DFT results

According to r2SCAN+rVV10, Po2ScTl [R-3m] has an ε″ (interband, 3 eV) of 21 and an ε″ (interband, 5 eV) of 6.0.

According to r2SCAN+rVV10, C20H16N2O2 [P-1] has a hole band mass in a direction inclined at 28° to [100] of 0.95 m₀ and a hole effective mass along a direction 12° from [11−1] of 5.8 m₀.

At the r2SCAN+rVV10 shifted to the HSE06 gap level, Cl3H6N2Sc [P-1] shows an energy at which direct absorption first reaches 1 per micrometre of 5.66 eV, a calculated absorption onset energy minus bandgap of 0.16 eV, an energy at which direct absorption first reaches 10 per micrometre of 5.82 eV, an optical absorption coefficient for vertical transitions at a wavelength of 589 nm of 0.00 per μm and an ideal solar cell efficiency η (thickness L = 0.5 μm, direct absorption) of 0.0 %.

According to r²SCAN, the (110) facet of GaZr5 [Cmmm] (outermost layer a half layer of Zr, subsurface Zr and Zr) has a specific surface energy of 1.9 J/m².

At the r2SCAN+U+rVV10 shifted to the HSE06 gap level, CrP5O15 [Pc] shows an index of refraction for b-polarized light (589 nm) of 1.41, a refractive index at 13° from [001] at a wavelength of 589 nm of 1.57 and a principal refractive index at 589 nm (32° from a) of 1.77.

At the SCAN+rVV10 level, CsZnInF6 [P312] shows a calculated direct gap E_g,dir of 4.968 eV.

According to r2SCAN with HSE06 band edges, Li_Sr in O4Sr2Zr [Pbam] has an emission FWHM at 300 K for electron capture in charge state 0 of 0.69 eV.

According to r²SCAN, ClOTb [P4/nmm] has a vibrational free energy F_vib at T = 50 K of 46 meV atom⁻¹, a vibrational free energy F_vib at T = 100 K of 43 meV atom⁻¹, a vibrational free energy F_vib at T = 200 K of 28 meV atom⁻¹, a vibrational free energy F_vib at T = 298 K of 4 meV atom⁻¹, a vibrational free energy F_vib at T = 600 K of -109 meV atom⁻¹ and a vibrational free energy F_vib at T = 1000 K of -318 meV atom⁻¹.

At the r²SCAN level, InScY [P63/mmc] shows a real part of the dielectric function at 633 nm of -0.95 and an imaginary dielectric function ε_2(633 nm) of 16.

At the PBEsol level, BiSe2Ti [P-6m2] shows a net magnetization of 0.1 μB/atom.

According to HSE06, NaO6ScSi2 pyroxene has a calculated lowest direct bandgap of 7.21 eV, a density ρ of 3.19 g/cm3 and an energy relative to competing phases of -25 meV atom⁻¹.

At the r2SCAN+U level, Ac2NiO6Sc [C2/m] shows a ΔH_f of -3.2 eV atom⁻¹.